Calculated properties

## triclinic K2S3Si (P-1)
r2SCAN+rVV10 shifted to the HSE06 gap results
refractive index at 589 nm (at 6° from a): 1.90
refractive index at 589 nm (at 45° from b): 1.99
refractive index at 589 nm (at 47° from c): 2.00

## BiAuS2 (P1)
r2SCAN+rVV10 results
mean Bader charge (Bi): 1.31 e
mean Bader charge (Au): 0.09 e
mean Bader charge (S): -0.70 e

## VNbCSn (P-6m2), neutral Nb vacancy, 32-atom cell
hybrid DFT (HSE06) results
density of states within about 0.4 eV of the Fermi level: 0.452 states/eV per atom

## tetragonal La2MgPd4Sn3 (P-4m2)
DFT (r2SCAN) results
width of hyperbolic range: 0.00 eV
mean interband ε2 from 800 to 2500 nm: 33

## tetragonal AlNbPt2 (P4/mmm)
DFT (r2SCAN) results
volume: 15.2 Å³ per atom

## NaNpW2O8 (I-4)
r2SCAN+U results
other spins edge below the valence band top: 2.84 eV
other spins edge above the conduction band bottom: 0.19 eV

## Rh(001)/rhombohedral trifluoride-structured AlF3(01−12)
r2SCAN+rVV10 results
spacing: 1.96 Å

## Hf2TiN2 (Pnma)
DFT (r2SCAN) results
plasma frequency: 3.00 eV
rms Fermi velocity: 3.66 ×10⁵ m/s
resistivity times mean free path: 22.9 ×10⁻¹⁶ Ω m²
lowest plasma frequency: 2.29 eV
highest plasma frequency: 3.41 eV
resistivity times mean free path along best axis: 17.9 ×10⁻¹⁶ Ω m²

## monoclinic Ga4O8Ti (C2/m)
r2SCANh results
volume: 11.1 Å³ per atom

## triclinic F4MnSn (P-1)
r2SCAN+U and HSE06 results
strongest infrared line: 380 cm-1
strongest infrared line's intensity: 309 km/mol
total infrared intensity: 1943 km/mol
highest polar longitudinal frequency: 497 cm-1

## hexagonal Ir3Sc5 (P63/mcm), neutral Sc-on-Ir antisite, 32-atom host supercell
DFT (r2SCAN) results
density of states within about 0.4 eV of the Fermi level: 0.839 states/eV per atom

## MgZn4O5 (Cmc21), (110) surface
DFT (r2SCAN) results
surface energy: 1.20 J/m²